According to r²SCAN, MgV4Ir5 (P4/mmm) has a logarithmic volume derivative of the magnetic moment of 3.65 and a bulk modulus of elasticity of 232 GPa.